Computed values

CdCoMn2Ti2O8 (Imm2) by r2SCAN+U => total magnetic moment per formula unit 0.00 μB
hexagonal InGaO3 (P63/mmc) by DFT (PBEsol) => total magnetic moment per formula unit 0.00 μB